Calculated properties

r²SCAN predicts that CaRhIn₄ (#63) has a nearest neighbours (Rh–In) of 2.65 Å, a nearest neighbours (In–In) of 2.99 Å and a nearest neighbours (Ca–In) of 3.29 Å. r²SCAN predicts that Sc₂Ti₂BiSb (#107) has a shear modulus of 44.3 GPa, a Young's modulus of 112 GPa, a Poisson ratio of 0.26, a density of 6.51 g/cm³, a hydrostatic bulk modulus of 76.8 GPa and a universal anisotropy index of 0.77.